Calculated properties

We ran LAK on hcp Au and found that its cell volume V (2 atoms) is 38.61 Å³.